C14H12F2N4O4 in Cc / r2SCAN+rVV10 / hole effective mass at 5° from the c axis: 5.2 m_0 / hole effective mass at 5° from the normal to the bc plane: 6.7 m_0
triclinic NiCa$_{2}$Te$_{4}$O$_{10}$Cl$_{2}$ in P$\bar{1}$ / r2SCAN+U / elastic shear modulus: 24.3 GPa / elastic modulus (E): 62.7 GPa / Poisson's ratio (μ): 0.29 / ρ$_{calc}$: 4.63 g cm⁻³ / bulk modulus −V(∂P/∂V): 47.4 GPa / universal anisotropy index A^U: 1.2
NaSn2SbCl8 in P2/m / hybrid DFT (HSE06) / theoretical min. direct gap: 3.08 eV / theoretical band gap with SOC: 2.46 eV / theoretical minimum direct band gap with spin-orbit coupling: 2.94 eV
monoclinic C$_{4}$H$_{4}$BrN$_{2}$O$_{3}$Rb in P2$_{1}$/c / r2SCAN+rVV10 / N 2p PDOS per atom integrated over occupied states: 3.9 / occupied N 2p band centre relative to the VBM: -6.49 eV / H 1s PDOS per atom integrated over occupied states: 0.6 / occupied H 1s band centre relative to the VBM: -6.64 eV / Br 4p PDOS per atom integrated over occupied states: 5.7 / occupied Br 4p band centre relative to the VBM: -0.36 eV
hexagonal Ag$_{5}$Sr in P6/mmm / DFT (r2SCAN) / unscreened free-electron (Drude) plasma energy: 6.50 eV / lowest principal unscreened plasma frequency: 5.47 eV / first (lowest) plasmon energy: 3.41 eV / above-plasmon transparency window width: 0.00 eV / plasmonic FOM (−Re ε/Im ε) at 633 nm: 2.3 / absorptance averaged over the solar spectrum in the opaque limit: 21 %
tetragonal Ti$_{2}$Dy$_{2}$O$_{5}$Se$_{2}$ in I4/mmm / DFT (r2SCAN) (remark: 4f levels left out) / E above hull: 0.0 meV/atom / ρ$_{calc}$: 6.34 g cm⁻³
monoclinic Nb$_{2}$Ta$_{2}$C$_{3}$ in C2/m / DFT (r2SCAN) / theoretical bandgap: 0.00 eV
BaLa2Ir in R3m / DFT (r2SCAN) / formation energy: -0.50 eV atom⁻¹
rhombohedral In$_{4}$ScCaO$_{8}$ in R3m / DFT (r2SCAN) / volume: 14.1 Å3/atom
tetragonal zirconium titanate in I4$_{1}$/a / DFT (r2SCAN) / frequency ω of the strongest infrared-active mode: 583 1/cm / intensity of the strongest IR band: 3290 km/mol / sum of IR intensities: 8758 km/mol / wavenumber of the highest-lying longitudinal polar phonon: 839 1/cm
CuAgZnSiS4 in I-4 / DFT-LDA (remark: doubtful: it includes the strain energy of another functional's geometry) / formation energy: -0.59 eV atom⁻¹
orthorhombic perovskite strontium hafnate in Pnma, Hf vacancy / r2SCAN with HSE06 band edges (remark: further charges may be stable) / number of unpaired spins in charge state +3: 1 / number of unpaired spins in charge state 0: 0.00 / number of unpaired spins in charge state -3: 1 / number of unpaired spins in charge state -4: 0.00
cubic Pt$_{2}$HfMg in Fm$\bar{3}$m / DFT (r2SCAN) / d$_{NN}$(Hf–Pt): 2.81 Å / d$_{NN}$(Mg–Pt): 2.81 Å
monoclinic Ni$_{2}$Cd$_{2}$MgO$_{5}$ in Cm / DFT (PBEsol) / ρ$_{calc}$: 6.100 g cm⁻³ / average distance from each atom to its closest neighbor: 1.968 Å / length of lattice vector a: 11.80 Å / b-axis length: 3.350 Å / c-axis lattice parameter: 8.293 Å / cell angle beta (conventional cell): 132.2 deg
rhombohedral ScCu$_{3}$S$_{3}$ in R$\bar{3}$ / DFT (r2SCAN) / frequency ω of the strongest infrared-active mode: 235 1/cm / intensity of the strongest IR band: 1536 km/mol / sum of IR intensities: 3196 km/mol / wavenumber of the highest-lying longitudinal polar phonon: 340 1/cm
w-aluminum nitride, Hf dopant on an Al site adjacent to a Mg dopant on an Al site / hybrid DFT (HSE06) (remark: shallow levels aren't counted) / highest stable charge state: 1 e / lowest charge at which the defect is stable: -1 e
hexagonal Ni$_{4}$YB in P6/mmm / DFT (r2SCAN) / elastic shear modulus: 84 GPa / elastic modulus (E): 216 GPa
WTa2Al in P42/mmc / DFT (PBEsol) / D(E) averaged from about 0.2 eV below to about 0.2 eV above E$_{F}$: 1.164 states/eV per atom
hexagonal MoN(10$\bar{1}$0)/rhombohedral CuAlO$_{2}$(01$\bar{1}$2) interface / r2SCAN+rVV10 / d$_{min}$ (film–substrate): 1.92 Å
rhombohedral Ga$_{4}$InPSb$_{4}$ in R3m / PET-OMat-S (machine-learned potential) / incompressibility: 45 GPa
triclinic C$_{10}$H$_{8}$ClMnN$_{3}$O$_{2}$ in P$\bar{1}$ / r2SCAN+rVV10 / V$_{zz}$(Mn): 2.64 ×10²¹ V/m² / EFG asymmetry parameter η at the Mn site: 0.41 / size of the Mn NMR quadrupolar coupling C$_{Q}$: 21.0 MHz / highest Mn NQR frequency: 6.12 MHz / V$_{zz}$(Cl): -4.94 ×10²¹ V/m² / EFG asymmetry parameter η at the Cl site: 0.23
MnSi2B2O8 in Pnma / PBEsol+DMFT at 600 K / magnetic-ion character at the poorer band edge in DMFT, set to 0 if gapless or if a wide band determines the gap: 65 %
hexagonal americium(III) chloride(0001) surface in P6$_{3}$/m, 8.2 Å thick / HSE03 / maximum site-projected spin moment: 5.799 Bohr magnetons
Ba3Sn2O7 in I4/mmm, N on O's site, site 8g at 0 0.5 0.1, in the growth that favours it most / r2SCAN with HSE06 band edges / formation energy with the Fermi level at midgap: 2.90 eV
tetragonal Bi$_{4}$Y$_{5}$As in I4/mmm / r2SCAN+rVV10 / electronic density of states N(E$_{F}$) with SO coupling: 0.15 per eV per atom
monoclinic Mg$_{2}$Ca$_{5}$Sr$_{5}$ in C2/m / DFT (r2SCAN) / average atomic basin volume of strontium from Bader analysis: 34.4 Å³ / average atomic basin volume of calcium from Bader analysis: 44.6 Å³ / average atomic basin volume of magnesium from Bader analysis: 68.4 Å³
Mg3Al2Si3O12 in Ia-3d, Li on Mg's site / r2SCAN with HSE06 band edges (remark: further charges may be stable) / number of unpaired spins in charge state 0: 1 / number of unpaired spins in charge state -1: 0.00
LiNb3O8 in P21/c / DFT (r2SCAN) / pressure coefficient of the highest-frequency mode: 2.7 cm-1/GPa / Gruneisen parameter of the highest phonon mode: 0.31 / lowest Grüneisen parameter among modes from 50 cm-1 upward: -0.39 / incompressibility: 105 GPa
tetragonal tin antimonide in I4mm / r2SCAN+rVV10 / elastic shear modulus: 28.3 GPa / elastic modulus (E): 71.5 GPa / Poisson's ratio (μ): 0.26 / ρ$_{calc}$: 6.70 g cm⁻³ / bulk modulus −V(∂P/∂V): 46.0 GPa / universal anisotropy index A^U: 1.7 [experiment: SnSb (phase not stated): density 6.94 g/cm³]
monoclinic Au$_{2}$Pd$_{3}$Cr in P2/m, Co dopant on a Pd site (next to 6 Au, 2 Cr and 4 Pd), site fraction 1/12 / DFT (PBEsol) / D(E) averaged from about 0.4 eV below to about 0.4 eV above E$_{F}$: 0.923 states/eV per atom / spin polarization P close to the Fermi level: -12.48 % / net spin magnetisation per cell: 2.101 Bohr magnetons / maximum site-projected spin moment: 3.210 Bohr magnetons
hexagonal Al$_{3}$Cu$_{2}$Ba in P6/mmm / DFT (r2SCAN) / volume-normalized absorption cross section of a small nanosphere in water (400–700 nm): 17 μm²/μm³ / volume-normalized absorption cross section of a small nanosphere in water (700–1350 nm): 4.0 μm²/μm³
tetragonal manganese borohydride in I4$_{1}$/acd / DFT (r2SCAN) / elastic constant C$_{11}$: 47.8 GPa / elastic constant C$_{12}$: 12.0 GPa / elastic constant C$_{13}$: 29.6 GPa / elastic constant C$_{33}$: 55.9 GPa / elastic constant C$_{44}$: 16.9 GPa / elastic constant C$_{66}$: 7.9 GPa